First-principles data

compound	symmetry	case	method	remark	result
HfGe	P6<sub>3</sub>/mmc	-	r²SCAN	-	resistivity × MFP, worst axis 53.7 ×10⁻¹⁶ Ω m²
barium nickel trioxide	P6_3mc	biaxial ε_∥ = -1%, (0001) plane	PBEsol	-	min. optical phonon freq. at Γ (imag. as negative) 35.47 cm^-1
YNb<sub>6</sub>Sn<sub>6</sub>	P6/mmm	119Sn Mössbauer parameters	r²SCAN	-	average isomer shift relative to CaSnO<sub>3</sub> or SnO<sub>2</sub> 1.80 mm/s
RbLiHgBr<sub>4</sub>	P2<sub>1</sub>/m	-	HSE06	-	calculated smallest direct gap 3.30 eV; bandgap calculated with spin–orbit coupling (SOC) 3.24 eV; calculated direct band gap with SOC 3.24 eV
Ba2IrO6Zr	Fm-3m	-	r²SCAN	-	DOS(E<sub>F</sub>) 0.36 per eV per atom
tetragonal perovskite BaTiO<sub>3</sub>	-	Fe at the Ti position (FeTi)	r²SCAN with HSE06 band edges	further charges may be stable; By its imaginary polar vibration the perfect crystal would distort at 0 K, and these numbers are for the undistorted form	trap level E<sub>t</sub> − E<sub>v</sub> (-1/+1) 1.13 eV; trap depth E<sub>c</sub> − E<sub>t</sub> (-1/+1) 2.18 eV; trap level E<sub>t</sub> − E<sub>v</sub> (-2/-1) 2.76 eV; trap depth E<sub>c</sub> − E<sub>t</sub> (-2/-1) 0.55 eV
PtIn<sub>6</sub>Ge<sub>2</sub>O<sub>9</sub>	Fm-3m	Eu at the In position (EuIn), defect formation energy minimized over growth conditions	r²SCAN with HSE06 band edges	-	energy of formation for net charge 0 with the electron chemical potential at the VBM 1.90 eV; energy of formation for net charge -1 with the electron chemical potential at the VBM 3.63 eV
ZrTiGe2Te2	P4mm	Sc substituting for Zr, 1 in 4	PBEsol	-	cell parameter a 3.794 angstrom; unit-cell edge length c 8.308 angstrom; mean distance between the dopant and its 9 nearest neighbours 2.917 angstrom; volume change per atom -0.018 %
CaMnF<sub>4</sub>	I4/mcm	-	GW (G0W0 from r²SCAN)	-	calculated energy band gap 7.28 eV
InNbF<sub>8</sub>	P2<sub>1</sub>/c	-	r²SCAN+rVV10	-	enthalpy of formation -3.11 eV atom⁻¹
C<sub>15</sub>H<sub>10</sub>ClFO<sub>3</sub>S	P-1	-	r²SCAN+rVV10 shifted to the HSE06 gap	-	n(0) 1.81; high-frequency dielectric constant 3.29; refractive index at a wavelength of 589 nm 1.87; long-wavelength refractive-index anisotropy 0.283; birefringence (λ = 589 nm) 0.322; Abbe number (ν<sub>d</sub>) 20
SrTiO3/CaTiO3 on NaNbO3(001)	-	-	a dielectric-dependent hybrid + SOC	-	valence band lineup (first layer measured from the second layer) 0.188 eV; calculated E<sub>g</sub>(first layer) 3.48 eV; calculated E<sub>g</sub>(second layer) 3.87 eV
CaPd5In7	Imm2	-	r²SCAN	-	resistivity × MFP, worst axis 22.2 ×10⁻¹⁶ Ω m²
amorphous Ge<sub>6</sub>S<sub>16</sub>Sb<sub>50</sub>Te<sub>28</sub>	-	-	r²SCAN	a learned potential made the glass	dielectric constant κ (static) 33.281
MnSe<sub>5</sub>F	P1	-	PBEsol+DMFT	-	largest long-lived d-shell local moment in the paramagnetic state 4.606 μ_B; instantaneous d-shell moment (maximum over sites) 4.642 μ_B
TiO<sub>2</sub>(110) (P4<sub>2</sub>/mnm)/GeO<sub>2</sub>(110) (P4<sub>2</sub>/mnm) heterointerface, coincidence cell 2	-	-	r²SCAN+rVV10 with HSE06 band edges	-	valence band lineup (film measured from the substrate) 0.0827 eV; conduction band lineup (film measured from the substrate) -0.292 eV